DFT results

Calculations on CaYPtGa (Amm2) with hybrid DFT (HSE06) (remark: without LO-TO splitting) yield a highest Γ-point phonon frequency of 207 1/cm.
With r²SCAN+rVV10, we obtain for RbBiS2 (R-3m) a shear modulus of 25 GPa and an E of 63 GPa.
Calculations on Co3Ni3In2 (Fmmm) with SevenNet-0 (machine-learned potential) yield a Debye temperature (elastic) of 324.9 K.
Calculations on Sc2IrO6 (P42/mnm) with DFT (r2SCAN) yield an average linear thermal expansivity at room temperature of 4.3 10⁻⁶/K, a mean αL (300–1000 K) of 5.7 10⁻⁶/K, an αL (full QHA, 300 K) of 4.4 10⁻⁶/K, a thermodynamic Gruneisen parameter (300 K) of 0.92, a thermal pressure coefficient at room temperature of 2.5 MPa/K and a ΔVZP/V_static of 0.64 % of volume.
Calculations on IrO2 (P42/mnm) with DFT (r2SCAN) yield an intermediate-to-maximum principal plasma frequency ratio of 1, a solar absorptance αs (flat surface) of 60 % and a light transmittance τv of a layer of thickness 20 nm under daylight illumination of 64 %.
With hybrid DFT (HSE06), we obtain for Tl4As3Bi (P-43m) (remark: without LO-TO splitting) a highest Γ-point phonon frequency of 175 1/cm.
With DFT (r2SCAN), we obtain for SrGaSbO (P63mc) an energy separation ΔE to the next valence band of 0.00 eV.
Calculations on amorphous Zn0.6Sc0.4O1.2 on GaN with r²SCAN with hybrid band edges (remark: a learned potential made the glass; this method failed a lab check: barrier for electrons) yield a conduction-band offset ΔEc (Zn0.6Sc0.4O1.2 minus GaN) of 0.457 eV.
Calculations on ZnPt2In (Pmm2) (+1% biaxial strain in the (010) plane, other dimensions held) with DFT (r2SCAN) yield a minimum optical phonon frequency ω_min at the Γ point (imaginary modes negative) of 45.87 1/cm.
Calculations on Y5Rh2Sn (I4/mcm) with DFT (r2SCAN) yield an average Bader charge of Y of 1.40 e, an average Bader charge of Rh of -2.33 e and an average Bader charge of Sn of -2.35 e.
Calculations on the Sn(100)–single-layer ZrSe3 interface with r²SCAN+rVV10 (remark: the sheet didn't stay whole) yield an ideal work of separation (unrelaxed) of 0.883 J/m^2, an interfacial separation d_int of 2.959 Å, a WF of the contact of 4.227 eV and a vacuum level shift on adding the 2D layer of 0.884 eV.
Calculations on LaCoSi3 (I4mm) with DFT (r2SCAN) yield a superconducting energy gap of 0.060 meV, a London magnetic penetration depth of 61 nm, a coherence length of 1300 nm, a Sommerfeld constant γ including the electron-phonon factor (1 + λ) of 6.1 mJ/(K² mol of formula units), a DOS at EF summed over both spin channels of 0.37 per eV per atom and a plasma frequency of 3.8 eV.